Calculated properties

formula & symmetry & system & method & result & expt. \\
\hline
NiRu3Sb8 & P2/m & - & r²SCAN & net spin moment 0.05 Bohr magnetons per atom & - \\
O3 Sr1 Ti1 & P2$_{1}$/m, #11 & +1.5% axial strain in the [001] direction & HLE16 & theoretical smallest direct gap 3.883 eV & unstrained O3 Sr1 Ti1 (cubic perovskite): smallest direct gap 3.75 eV (Γ-Γ) \\
I2 Si1 & P$\bar{3}$m1, #164 & - & r2SCAN+rVV10 & net spin moment 0.00 Bohr magnetons per atom & - \\
scheelite-type ZrGeO4(001) on rhombohedral BaSnF6(01-12) & - & - & r2SCAN+rVV10 & work per unit area to separate the interface into two free surfaces 1.07 J/m2; shortest interatomic distance across the interface 2.04 Å; interface dipole Δ 0.104 eV & - \\
Ca2 Fe2 Ni15 & R$\bar{3}$m, #166 & - & r2SCAN + SOC & magnetic hardness parameter 0.81; theoretical (BH)_max 107 kJ/m³; spin contribution to the magnetization 0.73 T & - \\
Gd2 O4 Sr1 & Pnma, #62 & (001) face & r²SCAN & surface ionization potential (IP) 5.10 eV & - \\
LaSc2N3 & P3 & - & r²SCAN & cell volume per atom 14.0 Å³ per atom & - \\
Al1 Zr2 & I4/mcm, #140 & - & r²SCAN & ħω_p 3.75 eV; rms Fermi velocity ⟨v_F²⟩^(1/2) 3.52 ×10⁵ m/s; ρ$_{0}$ × λ 13.1 ×10⁻¹⁶ Ω m²; lowest Drude plasma frequency 3.37 eV; largest principal plasma frequency 4.41 eV; ρλ along the most favorable axis 9.80 ×10⁻¹⁶ Ω m² & - \\
V2Nb2CN & P3m1 & - & OFR2 & cell volume per atom 12.2 Å³ per atom & - \\
F6 Sr1 W1 & Fm$\bar{3}$m, #225 & initial space group: Fm-3m & BEEF-vdW & theoretical bandgap 0.00 eV & - \\
In2 S7 Sn3 & P2$_{1}$/m, #11 & p-type transport & HSE06 + SOC & S (300 K, doping 1e+18 cm⁻³) 501 uV/K; S (300 K, doping 1e+19 cm⁻³) 305 uV/K; S (300 K, doping 1e+20 cm⁻³) 123 uV/K; S (300 K, doping 1e+21 cm⁻³) 35 uV/K & - \\
Al5 C3 N1 & P6$_{3}$mc, #186 & (0001)-plane biaxial strain: +2%, cell clamped out of plane & r²SCAN & lowest Γ-point phonon frequency excluding acoustic modes (imaginary reported as negative) 83.88 cm^-1; average ε$_{∞}$ 6.623; directionally averaged long-wavelength refractive index 2.574 & - \\